DFT results

Formula, Symmetry, Case, Functional, Result
Fe4O5, Cmcm, -, r²SCAN+U, mass per unit volume 5.55 g/cm^3
Cs4ClF3, Pm-3m, -, DFT (PBEsol), average high-frequency dielectric constant 2.394; orientationally averaged refractive index in the long-wavelength limit 1.547; refractive index difference ne − no 0.000
Li2Sn, P63/mmc, on the lattice of Ti2Sn, DFT (PBE), D(E) averaged from about 0.2 eV below to about 0.2 eV above EF 0.287 states/eV per atom
(100)-oriented lithium hafnate surface, C2/m, 14.0 Å film, HSE06@PBE, surface EA 1.13 eV
MgNi3O6, R3, -, r2SCAN meta-GGA, mass per unit volume 5.41 g/cm^3; E_coh per atom 4.69 eV atom⁻¹
KTh2Te6, Amm2, -, "PBEsol, fully quasi-harmonic", average linear CTE at 300 K from full quasi-harmonic PBEsol calculations 20.2 ppm/°C
RaBaPb, Pnma, -, HSE06 hybrid DFT, "theoretical smallest direct band-gap energy Eg,dir 0.22 eV; mass per unit volume 6.62 g/cm^3; formation energy with respect to competing phases 20 meV per atom"
Ca2(CN2)F2, P2/m, -, HSE06 hybrid DFT, formation enthalpy -2.20 eV atom⁻¹
cadmium metaborate, Ama2, -, r2SCAN meta-GGA, formation energy with respect to competing phases 24 meV per atom
BaCdTi2O6, R-3, window: 120 400, r2SCAN meta-GGA, wavenumber of the most intense Raman band in the 120–400 cm⁻¹ region 334 cm^-1; Raman efficiency of the most intense line between 120 and 400 cm⁻¹ 333.3 10⁻⁹ per cm and steradian; total Raman scattering efficiency in the 120–400 cm⁻¹ range (excluding LO modes) 1030.9 10⁻⁹ per cm and steradian; integrated intensity of the strongest Raman peak between 120 and 400 cm⁻¹ relative to the total above 50 cm⁻¹ (LO modes excluded) 21 %; highest Γ-point phonon frequency without LO–TO splitting 756 cm^-1
ordered Ga0.5Al0.5N, R-3m, -, HSE06 hybrid DFT, theoretical lowest direct bandgap 4.258 eV
WSSe, P-3m1, "isolated sheet, 2 layers", PET-OMat-S+D3(BJ) (machine-learned potential), energy of cleavage 0.59 J m-2